Formula  Space group  Method  Result
hexagonal NiTaSe2Te2  P-6m2  rVV10  unit cell volume 140.9 Å³; number of atoms in the cell 6
PtNi2Zn  I-4m2  DFT (r2SCAN)  cell volume 99.49 Å³; number of atoms in the cell 8
LiZn3GaO5  Pna21  hybrid DFT (HSE06)  cell volume 459.6 Å³; number of atoms in the cell 40; volume per atom 11.49 Å³
orthorhombic Hf6Ti3Ta3WAl8  Cmm2  DFT (PBEsol)  cell volume 730.0 Å³; number of formula units Z 2
tetragonal Ir4Ni5  I4/mmm  hybrid DFT (HSE06)  unit cell volume 218.5 Å³; number of formula units Z 2
Pb3Sn3STe5  Pmmm  DFT (PBE)  unit cell volume 394.9 Å³; number of formula units Z 1
Li2O  Pnma  rigid-ion Morse (force field)  unit-cell volume 93.22 Å³; number of formula units Z 4
Y2Ge3Te6  C2/m  r2SCAN+rVV10  unit cell volume (Z = 2) 673.6 Å³